DFT results

## orthorhombic cobalt carbide Co₂C in Pnnm, orthorhombic
HISS results
cell volume: 50.86 Å³
number of atoms in the cell: 6
volume per atom: 8.477 Å³

## orthorhombic barium silicide BaSi in Cmcm, orthorhombic
r²SCAN results
cell volume: 252.9 Å³
number of formula units Z: 4

## cubic MgNi₄Sn intermetallic in F4̄3m, cubic
r²SCAN results
cell volume (Z = 4): 314.4 Å³
volume per atom: 13.10 Å³

## tetragonal cesium zinc thallium fluoride CsZnTlF₄ in I4mm, tetragonal
PET-MAD-S 1.6 (machine-learned potential) results
cell volume: 254.9 Å³
number of formula units Z: 2

## Fe13Ga3 in Amm2
PET-OMat-S (machine-learned potential) results
cell volume: 383.4 Å³
number of formula units Z: 2
volume per atom: 11.98 Å³

## tetragonal magnesium cadmium zinc oxide Mg₂CdZnO₄ in P4̄m2, tetragonal
r²SCAN results
cell volume: 102.8 Å³
number of atoms in the cell: 8
volume per atom: 12.85 Å³

## rhombohedral aluminum scandium gallium nitride AlSc₃GaN₅ in R3m, rhombohedral
GGA-PBEsol results
cell volume (hexagonal axes): 307.1 Å³
number of atoms in the cell: 30

## B2 RuAl in Pm-3m
LAK results
cell volume (Z = 1): 27.13 Å³